orthorhombic Cu2CdSiTe2S2 [Fmm2] / r²SCAN / calculated minimum vertical band gap in the presence of SOC: 0.67 eV
NASICON-type TlTi2(PO4)3 / r²SCAN / calculated minimum vertical band gap in the presence of SOC: 3.10 eV
trigonal CeMgTeO6 [P-31c] / r²SCAN / calculated minimum vertical band gap in the presence of SOC: 1.77 eV
monoclinic RbTl3Ce2Se6 [C2/m] / r²SCAN+rVV10 / calculated minimum vertical band gap in the presence of SOC: 0.29 eV
trigonal PbB12H12 [P31c] / r²SCAN / calculated minimum vertical band gap in the presence of SOC: 3.60 eV
monoclinic Li2PbHgF8 [C2/m] / r²SCAN / calculated minimum vertical band gap in the presence of SOC: 2.79 eV
rhombohedral MgAl2Te4 [R-3m] / r²SCAN+rVV10 / calculated minimum vertical band gap in the presence of SOC: 0.96 eV
CaAu2GeS4 [I222] / r²SCAN+rVV10 / calculated minimum vertical band gap in the presence of SOC: 1.52 eV
monoclinic Rb2Pt(H2O2)(CN)4 [C2/c] / r²SCAN / calculated minimum vertical band gap in the presence of SOC: 1.73 eV
Rb2PdI2Cl2 [Pmm2] / r²SCAN+rVV10 / calculated minimum vertical band gap in the presence of SOC: 1.14 eV
triclinic RbSnSeS2 [P-1] / r²SCAN+rVV10 / calculated minimum vertical band gap in the presence of SOC: 1.78 eV
triclinic CaHgP2O7 [P-1] / r²SCAN / calculated minimum vertical band gap in the presence of SOC: 3.17 eV
Li6CdI8 [Fm-3m] / r²SCAN+rVV10 / calculated minimum vertical band gap in the presence of SOC: 2.46 eV
monoclinic Ag2HgSiSeS3 [Cm] / r²SCAN / calculated minimum vertical band gap in the presence of SOC: 0.87 eV
monoclinic Tl2SrMgF6 [C2/m] / r²SCAN / calculated minimum vertical band gap in the presence of SOC: 4.47 eV
monoclinic Tl2AgBiF6 [C2/m] / r²SCAN / calculated minimum vertical band gap in the presence of SOC: 2.47 eV
K3Sr2PaTe6 [C2/m] / r²SCAN+rVV10 / calculated minimum vertical band gap in the presence of SOC: 1.26 eV
monoclinic K2Li3I5 [C2/m] / r²SCAN+rVV10 / calculated minimum vertical band gap in the presence of SOC: 4.38 eV
AcIrH4 [C2/c] / r²SCAN / calculated minimum vertical band gap in the presence of SOC: 1.54 eV
tetragonal RaSeS2 [P-42_1m] / r²SCAN+rVV10 / calculated minimum vertical band gap in the presence of SOC: 1.59 eV